crystal; symmetry; case; functional; result
YTa2N4; Cmcm; O substituting for N (next to 3 Ta and 2 Y), 1 in 24; r2SCAN meta-GGA; DOS near EF (about ±0.4 eV) 0.169 states/eV per atom
Mn6Al2BC; R-3m, #166; -; DFT (PBEsol); "DOS near EF (about ±0.4 eV) 0.869 states/eV per atom; spin polarisation near the Fermi level -30.04 %; maximum local spin moment 1.805 Bohr magnetons"
YCu6Ga6; C2/m, #12; -; HISS; DOS near EF (about ±0.4 eV) 0.191 states/eV per atom
Nb4WGe3; C2/c, #15; neutral missing Ge atom (v_Ge) (next to 8 Nb and 2 W), 32-atom simulation cell; r2SCAN meta-GGA; DOS near EF (about ±0.4 eV) 0.541 states/eV per atom
NiCu6Zn; P4/mmm, #123; Ag substituting for Cu (Ag_Cu) (site 1 of 2), 1-in-24 replacement; r2SCAN+rVV10+SOC; DOS near EF (about ±0.4 eV) 0.352 states/eV per atom
VIrO5; C2/c; neutral V vacancy, 28-atom cell; HSE06 hybrid DFT; "DOS near EF (about ±0.4 eV) 0.046 states/eV per atom; spin polarisation near the Fermi level 76.43 %; total spin moment per cell 3 Bohr magnetons; maximum local spin moment 0.888 Bohr magnetons"
ZrTiV4Ge4; P4/m, #83; -; r2SCAN meta-GGA; "DOS near EF (about ±0.4 eV) 0.543 states/eV per atom; ΔH_mix relative to TiV2Ge2 (P4/mbm) and ZrV2Ge2 (P4/mbm) 7.242 meV per atom"
SrCaIr2O6; C2/m; 2 + 2 superlattice; vdW-DF-cx; "DOS near EF (about ±0.4 eV) 0.513 states/eV per atom; spin polarisation near the Fermi level -2.50 %; maximum local spin moment 0.299 Bohr magnetons"
In4SeS; Amm2; -; r2SCAN+SOC; DOS near EF (about ±0.4 eV) 0.239 states/eV per atom
Cu15In4; P4/mmm, #123; -; AM05; DOS near EF (about ±0.4 eV) 0.313 states/eV per atom
Pt8NiAg; P2/m; -; PBEsol+SOC; "DOS near EF (about ±0.4 eV) 1.318 states/eV per atom; maximum local spin moment 0.580 Bohr magnetons; largest single-atom μ_orb (magnitude) 0.030 Bohr magnetons; ΔH_mix relative to Pt4Ni (R-3m) and Pt4Ag (R-3m) 26.01 meV per atom"
TaNi3; P63/mmc, #194; neutral missing Ni atom (v_Ni), 24-atom simulation cell; r2SCAN+rVV10; DOS near EF (about ±0.4 eV) 0.533 states/eV per atom